Simulation summary

U₂W₂C₃ in C2/m, monoclinic by r2SCAN → ΔEf -0.20 eV atom⁻¹
Y₃InN in P6₃/mmc, hexagonal by r2SCAN → ΔEf -1.10 eV atom⁻¹